Calculated properties

Formula, Symmetry, Theory, Remark, Result
monoclinic Zn₂O₂F₄, No. 8, r2SCAN+rVV10, -, total magnetic moment per atom 0.00 μB per atom
WC-type MoP (10-10) deposited on cubic antiperovskite Ca₃PN (110), -, r2SCAN+rVV10, this method failed a lab check: work of separation, work of separation 1.24 J/m2
NaTl3Cu4Te2O12, C2/m, r2SCAN+U, -, average Na Bader charge 0.89 e; average Tl Bader charge 0.77 e; average Cu Bader charge 1.19 e; average Te Bader charge 3.34 e; average O Bader charge -1.22 e
"K₀.₅Na₀.₅TaO₃/K₀.₅Ag₀.₅Ta₀.₂₅Nb₀.₇₅O₃ heterojunction, strained to K₀.₅Na₀.₅TaO₃ (001)", -, a dielectric-dependent hybrid+SOC, -, valence band offset of K₀.₅Na₀.₅TaO₃ with respect to K₀.₅Ag₀.₅Ta₀.₂₅Nb₀.₇₅O₃ -0.459 eV; calculated Eg(K₀.₅Na₀.₅TaO₃) 3.946 eV; calculated Eg(K₀.₅Ag₀.₅Ta₀.₂₅Nb₀.₇₅O₃) 2.807 eV
orthorhombic Sn₄Cu₄Pr₃, No. 71, DFT-r2SCAN, -, electron-phonon interaction constant λel-ph 0.19; relative contribution of the three lowest phonon branches to λ 14 %; superconducting transition temperature neglecting 4f magnetic moments 0.00 K; superconducting transition temperature from an anisotropic calculation without 4f moments 0.00 K; γ (with electron-phonon mass enhancement) 6.2 mJ/(K² mol of formula units); Fermi-level density of states g(EF) summed over spin 0.20 per eV per atom
orthorhombic ordered MgTe₀.₇₅S₀.₂₅, No. 31, r2SCAN+rVV10, -, me* 0.23 mₑ
monoclinic V₄MgCa₂Si₈O₂₂F₂, No. 12, r2SCAN+U, -, formation enthalpy -3.06 eV/atom
trigonal Ga₂Pt₂YLi, No. 164, DFT-r2SCAN, -, avg. Bader vol. (Li) 3.3 Å^3; avg. Bader vol. (Y) 15.1 Å^3; avg. Bader vol. (Pt) 27.7 Å^3; avg. Bader vol. (Ga) 15.5 Å^3